## hexagonal HfZr2NbN4 (space group No. 187)
r2SCAN results
elastic modulus C33: 552.0 GPa
elastic modulus C44: 126.9 GPa
Poisson's ratio (Hill): 0.257
longitudinal sound speed in the polycrystalline material: 7.348 km/s
S-wave velocity of the polycrystalline material: 4.203 km/s
Debye temperature from elastic constants: 614.8 K

## Ba2MgPuO6 (space group Fm-3m)
r2SCAN results
crystal density: 7.31 g/cc
formation energy ΔEcp relative to the most competing phases: -13 meV atom⁻¹
cohesive energy per atom: 5.65 eV/atom